HSE gives interstitial H in TlLaGeSe4 (Pbca) a (+/-) CTL above the VBM of 1.37 eV and a (+/-) CTL below the CBM of 0.62 eV.